compound; space group; theory; remark; average electron effective mass [m0]
NaBaAsS3; P2_1/c; r2SCAN+rVV10; -; 0.63
CdMgZnO3; Cmc2_1; SCAN+rVV10; -; 0.24
Ba2SrZr3O9; Cmm2; vdW-DF-C09; doubtful; 0.48
C24H34N2O2Si2; P-1; r2SCAN+rVV10; -; 4.60